DFT results

Crystal; Symmetry; Case; Method; Remark; Result
alpha-Sr3(PO4)2; R-3m; holes; HSE06 + SOC; -; "maximum S²σ/τ at 300 K 14 ×10¹⁰ W/(m K² s); maximum S²σ/τ at 600 K 26 ×10¹⁰ W/(m K² s); maximum S²σ/τ at 900 K 28 ×10¹⁰ W/(m K² s)"
barium hexathiodiphosphate(IV); P21/c; free carriers (electrons); HSE06 + SOC; -; "maximum S²σ/τ at 300 K 17 ×10¹⁰ W/(m K² s); maximum S²σ/τ at 600 K 25 ×10¹⁰ W/(m K² s); maximum S²σ/τ at 900 K 28 ×10¹⁰ W/(m K² s)"
AlRb6Sb3; P21/m; free carriers (electrons); r2SCAN + SOC; The undoped crystal's own electrons and holes change the coefficient by 10 μV/K or more up to 10¹⁸ per cm³ at 900 K, and the second set's often at heavier doping and lower temperature too. Those values hang on the gap, and on giving electrons and holes the same relaxation time. r2SCAN usually makes a gap too narrow. HSE06 gives these bands a gap of 0.89 eV; "maximum S²σ/τ at 300 K for abs(S) ≥ 100 μV/K 2.1 ×10¹⁰ W/(m K² s); maximum S²σ/τ at 600 K for abs(S) ≥ 100 μV/K 10 ×10¹⁰ W/(m K² s)"
powellite (calcium molybdenum oxide); -; holes; r2SCAN + SOC; -; "maximum S²σ/τ at 300 K 21 ×10¹⁰ W/(m K² s); maximum S²σ/τ at 600 K 32 ×10¹⁰ W/(m K² s); maximum S²σ/τ at 900 K 34 ×10¹⁰ W/(m K² s)"